First-principles data

crystal & space group & case & functional & remark & result & measured \\
\hline
marcasite-type NiAs$_{2}$ & - & - & DFT (r2SCAN) & - & vibrational contribution to the free energy at 50 K 37 meV/atom; vibrational contribution to the free energy at 100 K 34 meV/atom; vibrational contribution to the free energy at 200 K 20 meV/atom; vibrational contribution to the free energy at 298 K -5 meV/atom; vibrational contribution to the free energy at 600 K -124 meV/atom; vibrational contribution to the free energy at 1000 K -341 meV/atom & - \\
ZrNbZn$_{17}$ & R3m, No. 160 & - & DFT (r2SCAN) & - & heat of formation -0.10 eV per atom & - \\
W$_{2}$O$_{3}$(PO$_{4}$)$_{2}$ & Pnma, No. 62 & F$_{\mathrm{O}}$, 4c site (0.49, 0.25, 0.11) & r2SCAN with HSE06 band edges & further charges may be stable & emission FWHM at 300 K for hole capture in charge state 0 0.66 eV & - \\
Y$_{2}$O$_{3}$ & Pbcn, No. 60 & at p = 10 GPa & DFT (PBEsol) & - & static dielectric constant κ 17.7 & Y2O3 (cubic, Ia-3) at ambient pressure: static permittivity 15 \\
HgZn$_{2}$Se$_{3}$ & Cc, No. 9 & V$_{\mathrm{Hg}}$, optimal growth conditions for forming the defect & r2SCAN+rVV10 with HSE06 band edges & - & defect formation energy with E$_{F}$ halfway between the VBM and CBM 1.32 eV & - \\
AgCu$_{2}$PTe$_{4}$ & I$\bar{4}$2m, No. 121 & - & DFT (PBEsol) & - & heat of formation 0.03 eV per atom & - \\
tetragonal molybdenum disilicide (001) deposited on cubic lead sulfide (100) & - & - & r2SCAN+rVV10 & - & minimum interfacial distance 2.17 Å; interface dipole Δ 0.44 eV & - \\
Sr$_{3}$TeSe$_{2}$ & P$\bar{3}$m1, No. 164 & - & r2SCAN+rVV10 & - & average volume per atom 32.5 Å³/atom & - \\
C16H20N2 & P21/c & - & r2SCAN+rVV10 & - & V$_{zz}$ at the N nucleus -11.3 ×10²¹ V/m²; asymmetry parameter η of the N EFG tensor 0.03; magnitude of the N quadrupole coupling constant 5.57 MHz; highest pure quadrupole resonance frequency of nitrogen 4.21 MHz & - \\
a-B$_{0.8}$Ge$_{0.2}$O$_{1.6}$/4H-SiC & - & - & r2SCAN with hybrid band edges & a learned potential made the glass & hole barrier height 3.581 eV & - \\
Sr$_{2}$Ca$_{3}$Si$_{2}$N$_{6}$ & C2/c, No. 15 & - & DFT (r2SCAN) & - & ρ 3.68 g/cm³; formation energy with respect to competing phases -8 meV/atom; cohesion energy 5.00 eV per atom & - \\
Cs$_{3}$Y$_{2}$I$_{9}$ & P6$_{3}$/mmc, No. 194 & - & hybrid DFT (HSE06) & - & calculated direct band gap 3.44 eV; calculated band gap including spin-orbit coupling 3.23 eV; calculated smallest direct gap including spin–orbit coupling (SOC) 3.23 eV & - \\